Simulation summary

We ran r2SCAN with HSE06 band edges on the Hf2Ga3–beryllium telluride (001) interface (remark: this method failed its lab check) and found that its φBn is 1.71 eV and its φBp is 0.70 eV.

We ran r2SCAN+rVV10 with HSE06 band edges on the cubic scandium trialuminide (100)/cubic rubidium oxide (111) contact, fit 2 (remark: this method failed a lab check: a barrier's change between two metals on one substrate) and found that its φBn is 2.02 eV and its φBp is 0.727 eV.

We ran r2SCAN with hybrid band edges on silicon covered by a-La0.5Si0.5O1.5N0.17 (remark: a learned potential made the glass; this method failed its lab check) and found that its ΔEc (La0.5Si0.5O1.5N0.17 minus Si) is 2.485 eV and its ΔEv (barrier for holes from Si into La0.5Si0.5O1.5N0.17) is 2.115 eV.

When the δ-Ni2Si(101)/rhombohedral RbLaSe2(0001) contact is calculated with r2SCAN+rVV10 with HSE06 band edges (remark: this method failed a lab check: a barrier's change between two metals on one substrate), the φBn is 2.71 eV and the φBp is 0.16 eV.

We ran r2SCAN+rVV10 with HSE06 band edges on the tetragonal molybdenum disilicide (110)/orthorhombic strontium bismuth tantalate (100) contact (remark: this method failed a lab check: a barrier's change between two metals on one substrate) and found that its φBn is 0.235 eV and its φBp is 3.50 eV.

We ran r2SCAN+rVV10 with HSE06 band edges on the cubic yttrium dodecaboride (110)/cubic beryllium selenide (110) contact (remark: this method failed a lab check: a barrier's change between two metals on one substrate) and found that its φBn is 1.44 eV and its φBp is 1.89 eV.

We ran r2SCAN with HSE06 band edges on TiPt3 on ZnO(10-10) (remark: this method failed its lab check) and found that its φBn is -0.10 eV and its φBp is 2.60 eV.

We ran r2SCAN+rVV10 with HSE06 band edges on the tetragonal niobium arsenide (001)/cubic ruthenium monosilicide (100) contact (remark: this method failed a lab check: a barrier's change between two metals on one substrate) and found that its φBn is 0.43 eV.

When the Nb4N5–6H-SiC(000-1) interface is calculated with r2SCAN with HSE06 band edges (remark: this method failed its lab check), the φBn is 1.72 eV and the φBp is 1.19 eV.

We ran r2SCAN+rVV10 with HSE06 band edges on the C49 zirconium disilicide (001)/monoclinic SrGa4O7(100) contact, fit 2 (remark: this method failed a lab check: a barrier's change between two metals on one substrate) and found that its φBn is 0.974 eV and its φBp is 3.40 eV.

We ran r2SCAN+rVV10 with HSE06 band edges on the monoclinic tantalum triselenide (001)/tetragonal Ga2AsP(100) [zincblende (110)] contact (remark: this method failed a lab check: a barrier's change between two metals on one substrate) and found that its φBn is 0.91 eV and its φBp is 0.85 eV.

We ran r2SCAN with HSE06 band edges on the Zr2Ni–c-BN(001) interface (remark: this method failed its lab check) and found that its φBn is 3.46 eV and its φBp is 2.33 eV.

When monolayer tin selenide contacted by zinc(10-10) is calculated with r2SCAN+rVV10 with HSE06 band edges (remark: this method failed a lab check: a barrier's change between two contacts, against spectra), the φBn is 0.762 eV and the φBp is 0.783 eV.

When Ag(111) on Ga2O3(100) (β-gallia structure) is calculated with r2SCAN+rVV10 with HSE06 band edges, the φBn is 0.49 eV.

When the C15 YRh2(100)/ferroelectric orthorhombic zirconia(100) contact is calculated with r2SCAN+rVV10 with HSE06 band edges (remark: this method failed a lab check: a barrier's change between two metals on one substrate), the φBn is 1.35 eV and the φBp is 4.16 eV.

We ran r2SCAN with HSE06 band edges on the Ta3Sn–aluminum nitride (000-1) interface (remark: this method failed its lab check) and found that its φBn is 2.67 eV and its φBp is 2.94 eV.